Calculated properties

Compound & Symmetry & Case & Functional & Remark & Result \\
\hline
ordered Hf0.5Ti0.5O2 & P2/c & at 600 K & r²SCAN & - & κ_lat (a axis) 3.0 W/m-K; κL along b 2.3 W/m-K; κ_lat (c axis) 3.4 W/m-K \\
Cd2O5U & C2/c & at 300 K & r²SCAN & - & κ_lat (a axis) 1.7 W/m-K; κL along b 1.4 W/m-K; κ_lat (c axis) 1.2 W/m-K \\
Cl2Hg2O2Sr & P2_1/c & at 600 K & r²SCAN & - & phonon thermal conductivity 0.64 W/m-K; isotope-pure lattice thermal conductivity (LTC) 0.64 W/m-K; lattice thermal conductivity at a grain size of 100 nm 0.58 W/m-K; lattice thermal diffusivity 0.33 mm²/s; isochoric volumetric heat capacity 1.95 MJ/(m³ K); heat-capacity-weighted anharmonic phonon linewidth as a percentage of frequency 7.4 \\
MnPSe3 & C2/m & at 600 K & r²SCAN+rVV10 & - & phonon thermal conductivity 1.7 W/m-K; isotope-pure lattice thermal conductivity (LTC) 1.8 W/m-K; lattice thermal conductivity at a grain size of 100 nm 1.3 W/m-K; lattice thermal diffusivity 1.0 mm²/s; isochoric volumetric heat capacity 1.71 MJ/(m³ K); heat-capacity-weighted anharmonic phonon linewidth as a percentage of frequency 4.0 \\
CdF6Pd & R-3 & at 300 K & r²SCAN & - & κ_lat (a axis) 2.5 W/m-K; κL along b 2.5 W/m-K; κ_lat (c axis) 3.5 W/m-K \\
orthorhombic perovskite FeO3Sm & - & at 300 K & r²SCAN+U & - & κ_lat (a axis) 5.6 W/m-K; κL along b 6.6 W/m-K; κ_lat (c axis) 6.3 W/m-K \\
LiO2V & C2/m & at 600 K & r²SCAN+U & - & κ_lat (a axis) 6.1 W/m-K; κL along b 6.2 W/m-K; κ_lat (c axis) 3.4 W/m-K \\
BiPSr3 & Pnma & at 600 K & r²SCAN+rVV10 & - & phonon thermal conductivity 0.47 W/m-K; isotope-pure lattice thermal conductivity (LTC) 0.47 W/m-K; lattice thermal conductivity at a grain size of 100 nm 0.43 W/m-K; lattice thermal diffusivity 0.42 mm²/s; isochoric volumetric heat capacity 1.11 MJ/(m³ K); heat-capacity-weighted anharmonic phonon linewidth as a percentage of frequency 6.3 \\
AlCe3MgS7 & P6_3 & at 600 K & r²SCAN & - & κ_lat (a axis) 0.91 W/m-K; κL along b 0.91 W/m-K; κ_lat (c axis) 1.4 W/m-K \\
CoMn2Sn & Imm2 & at 300 K & r²SCAN & metallic, and in good metals electrons carry most of the heat; the lattice part leaves out scattering by electrons, so may be too high & κ_lat (a axis) 4.1 W/m-K; κL along b 4.4 W/m-K; κ_lat (c axis) 3.4 W/m-K \\
Ba2H10Mg3 & C2/m & at 300 K & r²SCAN & - & κ_lat (a axis) 4.1 W/m-K; κL along b 5.4 W/m-K; κ_lat (c axis) 3.0 W/m-K \\
O4Se3Sm4 & Amm2 & at 600 K & r²SCAN & - & κ_lat (a axis) 2.9 W/m-K; κL along b 3.5 W/m-K; κ_lat (c axis) 1.4 W/m-K \\
Nb3S4 & P6_3/m & at 600 K & r²SCAN & metallic, and in good metals electrons carry most of the heat; by r2SCAN, their part is 1.9 W/(m K) at 300 K; the lattice part leaves out scattering by electrons, so may be too high & phonon thermal conductivity 3.9 W/m-K; isotope-pure lattice thermal conductivity (LTC) 3.9 W/m-K; lattice thermal conductivity at a grain size of 100 nm 3.1 W/m-K; lattice thermal diffusivity 1.9 mm²/s; isochoric volumetric heat capacity 2.05 MJ/(m³ K); heat-capacity-weighted anharmonic phonon linewidth as a percentage of frequency 1.6 \\
BiPtScO6 & P42nm & at 600 K & r²SCAN & - & κ_lat (a axis) 5.8 W/m-K; κL along b 5.8 W/m-K; κ_lat (c axis) 6.5 W/m-K \\
ordered Sc2Te2.5S0.5 & C2/m & at 300 K & r²SCAN+rVV10 & metallic, and in good metals electrons carry most of the heat; the lattice part leaves out scattering by electrons, so may be too high & κ_lat (a axis) 2.2 W/m-K; κL along b 3.6 W/m-K; κ_lat (c axis) 1.7 W/m-K \\
Hf3ZrO8 & I-42m & at 300 K & r²SCAN & - & phonon thermal conductivity 3.2 W/m-K; isotope-pure lattice thermal conductivity (LTC) 3.2 W/m-K; lattice thermal conductivity at a grain size of 100 nm 3.1 W/m-K; lattice thermal diffusivity 1.1 mm²/s; isochoric volumetric heat capacity 2.82 MJ/(m³ K); heat-capacity-weighted anharmonic phonon linewidth as a percentage of frequency 7.3 \\
GeO4Th & I4_1/amd & at 300 K & r²SCAN & - & κ_lat (a axis) 11 W/m-K; κL along b 11 W/m-K; κ_lat (c axis) 12 W/m-K \\
Mn2FeWO6 & P1 & at 300 K & r²SCAN+U & - & κ_lat (a axis) 3.4 W/m-K; κL along b 3.2 W/m-K; κ_lat (c axis) 3.2 W/m-K \\
CaY2Se4 & Imma & at 300 K & r²SCAN+rVV10 & - & κ_lat (a axis) 5.5 W/m-K; κL along b 4.0 W/m-K; κ_lat (c axis) 4.4 W/m-K \\
jeremejevite Al6B5F3O15 & - & at 300 K & r²SCAN & - & phonon thermal conductivity 15 W/m-K; isotope-pure lattice thermal conductivity (LTC) 15 W/m-K; lattice thermal conductivity at a grain size of 100 nm 9.2 W/m-K; lattice thermal diffusivity 5.8 mm²/s; isochoric volumetric heat capacity 2.67 MJ/(m³ K); heat-capacity-weighted anharmonic phonon linewidth as a percentage of frequency 0.57 \\
Ba2YS3 & C2/m & at 600 K & r²SCAN+rVV10 & metallic, and in good metals electrons carry most of the heat; the lattice part leaves out scattering by electrons, so may be too high & κ_lat (a axis) 3.0 W/m-K; κL along b 2.9 W/m-K; κ_lat (c axis) 2.8 W/m-K \\
Li2WO4-IV & C2/c & at 300 K & r²SCAN & - & κ_lat (a axis) 4.0 W/m-K; κL along b 3.0 W/m-K; κ_lat (c axis) 5.7 W/m-K \\
SbSeTe & C2/m & at 300 K & r²SCAN+rVV10 & - & κ_lat (a axis) 0.83 W/m-K; κL along b 1.9 W/m-K; κ_lat (c axis) 0.81 W/m-K \\
Br9Cr2Cs3 & P6_3/mmc & at 300 K & r²SCAN+U+rVV10 & - & phonon thermal conductivity 0.49 W/m-K; isotope-pure lattice thermal conductivity (LTC) 0.49 W/m-K; lattice thermal conductivity at a grain size of 100 nm 0.42 W/m-K; lattice thermal diffusivity 0.39 mm²/s; isochoric volumetric heat capacity 1.24 MJ/(m³ K); heat-capacity-weighted anharmonic phonon linewidth as a percentage of frequency 3.8 \\